Simulation summary

alpha-triphosphorus pentanitride (#15), p-type carriers; HSE06 + SOC; Seebeck coefficient at 300 K and a carrier concentration of 1e+18 cm⁻³: 495 uV/K; Seebeck coefficient at 300 K and a carrier concentration of 1e+19 cm⁻³: 299 uV/K; Seebeck coefficient at 300 K and a carrier concentration of 1e+20 cm⁻³: 126 uV/K
iron trigallide (#136), point defect Hf_Ga (2-fold site), substitution level 1/24; r2SCAN (remark: doubtful); energy of substitution: 0.53 eV